cubic AgMgF3 by HSE06 → volume of the conventional unit cell 61.40 Å³, number of atoms in the cell 5
IrAu2Zn5 (space group Fmmm) by PBEsol → unit cell volume (32 atoms) 462.2 Å³
CsMg2Zn2As3 (space group No. 47) by PBEsol+D3(BJ) → cell volume V (8 atoms) 181.3 Å³
Cs2ScAgCl6 (space group No. 139) by PBEsol → volume of the unit cell (20 atoms) 549.4 Å³
VCrB (space group No. 46) by optB88-vdW → volume of the conventional unit cell 119.1 Å³, number of atoms in the cell 12
CsRbOsCl4Br2 (space group I-4m2) by PET-OMat-S (machine-learned potential) → unit cell volume (Z = 2) 589.7 Å³
ScInO3 (space group No. 155) by SevenNet-l3i5 (machine-learned potential) → volume of the conventional unit cell (hexagonal axes) 378.8 Å³, number of formula units Z 6
BaSrPdAg (space group No. 38) by PBEsol → volume of the conventional unit cell 237.8 Å³, number of atoms in the cell 8